{"formula": "amorphous As35Se35Ge30", "xc": "r2SCAN+rVV10", "remark": "a learned potential made the glass", "mass density [g/cm^3]": 4.707, "Young modulus [GPa]": 30.035, "mean coordination number": 2.953, "mean bond length [angstrom]": 2.454, "energy of formation [eV/atom]": -0.037}
{"formula": "AuAlS2", "sg": "Ibam, no. 72", "xc": "HSE06", "computed band-gap energy [eV]": 2.04}